First-principles data

| crystal | symmetry | method | result |
|---|---|---|---|
| GeO₂N | P2/m | r2SCAN+rVV10 | Vzz(Ge) -8.62 ×10²¹ V/m²; EFG asymmetry (Ge) 0.56; modulus of the germanium nuclear quadrupole coupling e²Qq/h 40.9 MHz; highest Ge NQR frequency 6.63 MHz; Vzz(N) -11.4 ×10²¹ V/m²; EFG asymmetry (N) 0.03 |
| Cr₉CoB₆ | I4/m | r²SCAN | Vzz(Co) 4.62 ×10²¹ V/m²; EFG asymmetry (Co) 0.00; modulus of the cobalt nuclear quadrupole coupling e²Qq/h 46.9 MHz; highest Co NQR frequency 10.1 MHz |
| NbAuAl | P6̄m2 | r²SCAN | Vzz(Nb) -16.2 ×10²¹ V/m²; EFG asymmetry (Nb) 0.00; modulus of the niobium nuclear quadrupole coupling e²Qq/h 125 MHz; highest Nb NQR frequency 20.9 MHz; Vzz(Al) 2.14 ×10²¹ V/m²; EFG asymmetry (Al) 0.00 |
| BaBiTaO₆ | P3̄1c | r²SCAN | Vzz(O) 7.39 ×10²¹ V/m²; EFG asymmetry (O) 0.24; modulus of the oxygen nuclear quadrupole coupling e²Qq/h 4.58 MHz; highest O NQR frequency 1.36 MHz |